DFT results

Pd5Ni2 [#139]; MEAM (force field); unit cell volume (Z = 2) 191.9 Å³
Ti2Ru4Ni2B [I4/mmm]; DFT-PBEsol; unit cell volume (Z = 2) 222.9 Å³
MgCu2-type SrAl2; DFT (r2SCAN); unit cell volume 565.8 Å³; number of atoms in the cell 24; volume per atom 23.57 Å³
Hf3TiO8 [Immm]; DFT-PBEsol; unit cell volume 286.3 Å³; number of formula units Z 2
Cu7Ge [#225]; DFT-PBEsol; volume of the conventional unit cell 375.6 Å³; number of atoms in the cell 32
TaAs2 [C2/m]; SOGGA; cell volume 209.7 Å³; number of formula units Z 4
Nb4TaC2N3 [#187]; DFT (r2SCAN); cell volume (Z = 1) 111.1 Å³; volume per atom 11.11 Å³
ScMoF6 [#123]; DFT-PBE; cell volume V 136.1 Å³; number of atoms in the cell 8
RbCdAlBr6 [#149]; DFT (r2SCAN); cell volume 314.3 Å³; number of formula units Z 1
Hf3Zr5S4 [#8]; DFT-PBEsol; unit-cell volume 464.2 Å³; number of formula units Z 2; volume per atom 19.34 Å³
ScCrS3 [#182]; hybrid DFT (HSE06); volume of the unit cell 191.5 Å³; number of formula units Z 2
Ta2Pd [#129]; r2SCAN+rVV10; unit cell volume 101.1 Å³; number of formula units Z 2
CaPdCu [#74]; DFT (r2SCAN); volume of the unit cell 212.2 Å³; number of formula units Z 4; volume per atom 17.68 Å³
Al4Ga [#87]; MACE-MPA-0 (machine-learned potential); unit cell volume 166.6 Å³; number of formula units Z 2
Pt2In3 [#164]; DFT (r2SCAN); unit cell volume 100.9 Å³; number of formula units Z 1
InAl2P3 [#119]; PET-OMat-S+D3(BJ) (machine-learned potential); unit cell volume 262.2 Å³; number of formula units Z 2
SrRhTeO6 [#149]; hybrid DFT (HSE06); unit cell volume 126.1 Å³; number of atoms in the cell 9
RbCrF3 [#63]; r2SCAN+U; cell volume 341.0 Å³; number of formula units Z 4; volume per atom 17.05 Å³
ZrAt2Cl [#63]; r2SCAN+rVV10; cell volume (Z = 4) 583.5 Å³
ZrSn2S6 [C2/m]; r2SCAN+D3(BJ); unit cell volume 414.5 Å³; number of atoms in the cell 18; volume per atom 23.03 Å³
Al3SiCN3 [#156]; DFT (r2SCAN); cell volume 166.1 Å³; number of formula units Z 2; volume per atom 10.38 Å³
Sn2NiF6 [#147]; r2SCAN+rVV10; unit cell volume (Z = 1) 124.4 Å³
Tl2PbI4 [C2/m]; DFT (r2SCAN); volume of the conventional unit cell (Z = 2) 618.3 Å³
elpasolite Na2LiAlH6; DFT (r2SCAN); cell volume 387.6 Å³; number of atoms in the cell 40; volume per atom 9.690 Å³